{"formula": "BaRh2Ga2", "sg": "I4/mmm", "xc": "r²SCAN", "V/N [Å³ per atom]": 20}
{"formula": "MgVP4O12", "sg": "C2/c", "xc": "r²SCAN+U", "V/N [Å³ per atom]": 12}
{"formula": "ScSbS₃", "sg": "R3c", "xc": "r²SCAN", "V/N [Å³ per atom]": 25}
{"formula": "Ba₂MgCl₆ (barium magnesium chloride)", "sg": "P6̄2m", "xc": "HSE06", "V/N [Å³ per atom]": 26}
{"formula": "Al₃B₅Sb₅As₃", "sg": "P3m1", "xc": "r²SCAN", "V/N [Å³ per atom]": 20}
{"formula": "Ag₂MgSiTe₄", "sg": "I4̄2m", "xc": "r²SCAN+rVV10", "V/N [Å³ per atom]": 31}
{"formula": "CaPt₂Ge₂ (calcium platinum germanide)", "sg": "P4/nmm", "xc": "r²SCAN", "V/N [Å³ per atom]": 19}
{"formula": "LaCO", "sg": "C2/m", "xc": "r²SCAN+rVV10", "V/N [Å³ per atom]": 17}
{"formula": "InBiNb2O8", "sg": "I-4", "xc": "GGA-PBEsol", "V/N [Å³ per atom]": 12}
{"formula": "Sr₂AgGe (strontium silver germanide)", "sg": "P2₁/m", "xc": "r²SCAN", "V/N [Å³ per atom]": 30}
{"formula": "V2BC", "sg": "Cmcm", "xc": "r²SCAN", "V/N [Å³ per atom]": 9}
{"formula": "BiPtSe (bismuth platinum selenide)", "sg": "P3m1", "xc": "r²SCAN", "V/N [Å³ per atom]": 24}